1. HfSnO4 in Cmmm, No. 65: GGA-PBE unit-cell volume (Z = 2) 152.6 Å³, volume per atom 12.72 Å³
2. Zn2GaPN4 in Pc: r²SCAN cell volume (16 atoms) 170.2 Å³
3. YAuS2 in R-3m, No. 166: MACE-MPA-0 (machine-learned potential) unit-cell volume (hexagonal axes) 324.4 Å³, number of formula units Z 3
4. Sr5Al6 in P-6m2, No. 187: r²SCAN conventional cell volume (11 atoms) 318.0 Å³
5. thallium oxychloride (TlOCl) in Pmmn, No. 59: r2SCAN+D4 unit-cell volume 127.4 Å³, number of atoms in the cell 6, volume per atom 21.23 Å³
6. Sc4CNSe2 in P2/m, No. 10: r²SCAN cell volume V 127.3 Å³, number of formula units Z 1, volume per atom 15.91 Å³
7. Sr2TaNO3 in Immm, No. 71: GGA-PBEsol volume of the conventional unit cell (Z = 2) 203.0 Å³
8. GaSBr in Pmmn, No. 59: rev-vdW-DF2 unit-cell volume (Z = 2) 138.4 Å³
9. MgGa2S2Se2 in C2, No. 5: GGA-PBEsol cell volume V (Z = 2) 326.0 Å³
10. La4CuIn3 in Pmm2, No. 25: r2SCAN+rVV10 unit cell volume (8 atoms) 244.3 Å³, volume per atom 30.53 Å³
11. KAlSe2 in I4/mcm: optB88-vdW unit-cell volume (16 atoms) 418.7 Å³
12. Ca2Pt2Zn in Immm, No. 71: r2SCAN+rVV10 unit cell volume (10 atoms) 205.8 Å³
13. PbCrO4 in P21/c: RPBE (remark: it relaxed far from the starting structure) volume of the conventional unit cell (24 atoms) 421.2 Å³
14. CaPb4Te5 in I4/m, No. 87: TM volume of the conventional unit cell 670.2 Å³, number of formula units Z 2, volume per atom 33.51 Å³
15. Fe2GaGe in P4/mmm, No. 123: r²SCAN volume of the conventional unit cell 53.12 Å³, number of atoms in the cell 4
16. BaZnF4 in Pnma: r²SCAN cell volume (24 atoms) 354.2 Å³